Calculated properties

At the r²SCAN+rVV10 level, RbOH·3H$_{2}$O (Cm) shows a volume of the conventional unit cell of 216.7 Å³ and a number of formula units Z of 2. At the GFN1-xTB (tight binding) level, Al$_{8}$NP$_{7}$ (P$\bar{4}$m2) shows a volume of the unit cell of 324.4 Å³ and a number of formula units Z of 1. According to SCAN, B2 NbRu has a volume of the conventional unit cell (2 atoms) of 31.30 Å³. According to PBEsol, tetrataenite (FeNi) has a cell volume V of 21.51 Å³ and a number of atoms in the cell of 2. According to PBEsol, LuScSi (I4/mmm) has a volume of the conventional unit cell of 252.5 Å³, a number of formula units Z of 4 and a volume per atom of 21.04 Å³. According to optB88-vdW, hexagonal close-packed Lu has a volume of the unit cell of 55.87 Å³ and a number of atoms in the cell of 2. At the r2SCAN level, ScTiCuZn (F$\bar{4}$3m) shows a unit-cell volume of 261.1 Å³, a number of atoms in the cell of 16 and a volume per atom of 16.32 Å³. According to r2SCAN, HfZr$_{2}$TiSi$_{8}$ (Cm) has a unit-cell volume of 383.7 Å³, a number of formula units Z of 2 and a volume per atom of 15.99 Å³. According to r2SCAN, Pt$_{2}$GeSi (P2$_{1}$) has a cell volume V (8 atoms) of 136.6 Å³ and a volume per atom of 17.07 Å³. According to MS0, Al$_{3}$NiRh (P3m1) has a unit cell volume (Z = 1) of 72.13 Å³. According to PET-OMat-S (machine-learned potential), NaYbS$_{2}$ (R$\bar{3}$m) has a volume of the unit cell (hexagonal axes, Z = 3) of 265.9 Å³ and a volume per atom of 22.16 Å³. According to r2SCAN, Cu$_{2}$ZnSiTeSe$_{3}$ (Cm) has a volume of the conventional unit cell (Z = 2) of 358.7 Å³.